Simulation summary

At the r2SCAN level, YAG (Y3Al5O12) (Ia-3d) shows a lattice thermal conductivity along the a axis at 300 K from the Boltzmann transport equation with r2SCAN of 9.56 W/m-K, a BTE-calculated b-direction phonon thermal conductivity κph at 300 K in r2SCAN of 9.56 W/m-K, a c-axis lattice thermal conductivity at 300 K from the Boltzmann transport equation with r2SCAN of 9.56 W/m-K, a cutoff MFP giving half of the total lattice thermal conductivity at 300 K by the BTE with the r2SCAN meta-GGA of 173.7 nm, a direction-averaged phonon thermal conductivity of the isotopically pure crystal at 300 K from the Boltzmann transport equation with r2SCAN of 9.62 W/m-K and a four-phonon scattering fraction for heat-carrying modes at 300 K from the Boltzmann transport equation with r2SCAN of 2.7 %. In experiments on Y3Al5O12 (Ia-3d), the thermal conductivity is 13 W/(m K) (undoped host) and the thermal conductivity is 0.13 W/(cm K), or 13 W/(m K) (garnet, single crystal).